Formula & Space group & Functional & Vibrational free energy (50 K) [meV/atom] & Vibrational free energy (100 K) [meV/atom] & Vibrational free energy (200 K) [meV/atom] & Vibrational free energy (298 K) [meV/atom] & Vibrational free energy (600 K) [meV/atom] & Vibrational free energy (1000 K) [meV/atom] \\
\hline
La1 S1 Sb1 Zn1 & R-3m & r²SCAN+rVV10 & 25 & 19 & -5 & -40 & -192 & -453 \\
As2 Ba1 O8 Pt1 & P-3 & r²SCAN & 72 & 70 & 59 & 41 & -50 & -223 \\
Be1 Cd1 Te2 & Pna2₁ & r²SCAN+rVV10 & 33 & 28 & 5 & -28 & -172 & -421 \\
Cd1 S3 Zn2 & Cc & r²SCAN & 36 & 32 & 15 & -13 & -141 & -369 \\
Cu1 F5 Sc1 & C2/c & r²SCAN & 52 & 50 & 39 & 18 & -83 & -275 \\
CaB₄O₇ (calcium tetraborate) & Pmn2₁ & r²SCAN & 122 & 121 & 118 & 110 & 62 & -50 \\
HoOCl (holmium oxychloride) & P4/nmm & r²SCAN & 47 & 44 & 29 & 5 & -109 & -317 \\
Bi1 Mg1 O6 Ru1 & P-31c & r²SCAN & 66 & 65 & 56 & 41 & -44 & -211 \\
cubic AgIn₅S₈ & - & r²SCAN & 34 & 30 & 10 & -19 & -152 & -387 \\
Ir1 O12 Sr4 Ti3 & P4/m & r²SCAN & 60 & 58 & 48 & 29 & -65 & -245 \\